| formula | symmetry | case | theory | remark | result | measured |
|---|---|---|---|---|---|---|
| monoclinic Lu2O3 | - | - | r2SCAN | - | hole effective mass along [001] 2.0 m0; effective hole mass parallel to b 3.2 m0; hole effective mass perpendicular to the bc plane 4.5 m0 | - |
| AgCrO4 | Pnma, No. 62 | - | r2SCAN+U | - | highest magnetic moment on any atom 0.24 μB; saturation magnetization 0.00 T; lowest energy among non-FM spin configurations, referenced to FM -10 meV per magnetic atom | - |
| C7H6CuN5 | P2_1, No. 4 | - | r2SCAN + spin-orbit coupling | - | SOC-induced valence-band spin splitting 12 meV; conduction-electron spin splitting 1 meV | - |
| AgCuAl2O4 | P-6m2, No. 187 | Al on the Cu site (Al(Cu)), defect formation energy minimized over growth conditions | r2SCAN with HSE06 band edges | further charges may be stable | E_form at the VBM (q = +2) 2.98 eV; E_form at the VBM (q = +1) 4.06 eV; E_form at the VBM (q = 0) 5.82 eV | - |
| TiIr | - | (010) thin film, film thickness ca. 8 Å, Miller indices {110} referred to the underlying tetragonal lattice | r2SCAN | - | electronic density of states near the Fermi level (within about 0.2 eV) 0.795 states/eV per atom | - |
| Na2AcLuS4 | P2/m, No. 10 | - | rMS-RPBEl | - | volume 25.5 Å³ per atom | - |
| Sr3PdZn | P21/m | - | r2SCAN | - | formation enthalpy -0.33 eV atom⁻¹ | - |
| a-Ge13Sb54Te33 (at.%) | - | - | r2SCAN+rVV10 | a learned potential made the glass; this method failed its lab check; its conductivities tend to be low | κAF(100 K) 0.152 W m⁻¹ K⁻¹; κAF(150 K) 0.158 W m⁻¹ K⁻¹; κAF(200 K) 0.160 W m⁻¹ K⁻¹; κAF(250 K) 0.161 W m⁻¹ K⁻¹; κAF(400 K) 0.162 W m⁻¹ K⁻¹; κAF(500 K) 0.162 W m⁻¹ K⁻¹ | - |
| Cu8O7 | I-4m2, No. 119 | - | r2SCAN | - | formation enthalpy -0.63 eV atom⁻¹ | - |
| Mg2OSe | Pmmn, No. 59 | F substitutional on O (F(O)) | HSE06 | - | (+1/0) donor level above the valence band 3.55 eV; (+1/0) donor level below the conduction band 0.02 eV | - |
| K4UNp3S8 | R-3m, No. 166 | 237Np Mössbauer resonance | r2SCAN+rVV10 | - | Np Mössbauer shift δ (w.r.t. NpAl2) 23 mm/s | - |
| LaNi2Zn5 | Immm | - | r2SCAN | - | shear modulus 28.8 GPa; elastic modulus 77.8 GPa; Poisson's ratio σ 0.35; crystal density 7.45 g/cm³; bulk modulus B 84.6 GPa; universal anisotropy index (5G_V/GR + KV/KR − 6) 0.90 | - |
| ordered LaLiSi0.25Ge0.75 | C2, No. 5 | - | HSE06 | - | volume 23.7 Å³ per atom | - |
| CuFe2Se4 | Fd-3m, No. 227 | - | r2SCAN | - | wavelength of the reflectance dip 670 nm; reflectance at the dip 37 % | - |
| BaPuO2N | P4/mmm, No. 123 | - | r2SCAN | - | volume 16.4 Å³ per atom | - |
| Y3Ru3Ge2Si | P-62m, No. 189 | - | r2SCAN | - | 4d orbital population per Y atom (occupied states) 2.2; band center ε_4d − EF of occupied Y states -2.45 eV; 4d orbital population per Ru atom (occupied states) 7.4; band center ε_4d − EF of occupied Ru states -2.05 eV; 4s orbital population per Ge atom (occupied states) 1.3; band center ε_4s − EF of occupied Ge states -8.63 eV | - |
| R-3m Ti5Al2C3(0001) on R-3m KErS2(0001) | - | - | r2SCAN+rVV10 | - | shortest interfacial contact distance 3.97 Å; potential step due to the interface dipole 2.86 eV | - |
| AgInTeSe | I2_12_12_1, No. 24 | n-type carriers | HSE06 + spin-orbit coupling | - | maximum power factor per unit relaxation time (PF/τ) at room temperature 1.1 ×10¹⁰ W/(m K² s); maximum power factor per unit relaxation time (PF/τ) at 600 K 3.1 ×10¹⁰ W/(m K² s); maximum power factor per unit relaxation time (PF/τ) at 900 K 5.7 ×10¹⁰ W/(m K² s) | - |
| ordered Cs2.5K0.5As | P-6m2, No. 187 | - | HSE06 | - | theoretical E_gap 0.29 eV | - |
| Sr2GeSe4 | P2_1, No. 4 | - | r2SCAN+rVV10 | - | formation energy relative to the convex hull 7 meV per atom; cohesive energy of the solid 4.19 eV atom⁻¹; crystal density 4.71 g/cm³ | Sr2GeSe4 (orthorhombic, Ama2): density 4.66 g/cm³ (calculated from lattice parameters) |
| ZnBe2S3 | Fdd2, No. 43 | - | r2SCAN | - | mean force-constant self-term for Zn 131 N/m; mean force-constant self-term for Be 134 N/m; mean force-constant self-term for S 183 N/m | - |
| CaAuAs(11-20) surface | P-6m2, No. 187 | thickness t = 19.5 Å | rev-vdW-DF2 | doubtful: it includes the strain energy of another functional's geometry | surface energy σ 0.91 J m⁻² | - |
| RbLuNiS3 | P21/m | - | r2SCAN+rVV10 shifted to the HSE06 gap | - | refractive index n (λ → ∞) 2.49; electronic contribution to the dielectric constant 6.18; 589 nm refractive index 4.10; double refraction at long wavelengths 0.780; birefringence at a wavelength of 589 nm 3.872; E_onset (direct absorption, α = 1/μm) 1.85 eV | - |
| TiAsH | F-43m, No. 216 | - | r2SCAN | doubtful | lowest zone-centre optic mode frequency (negative when imaginary) -501.4 cm⁻¹ | - |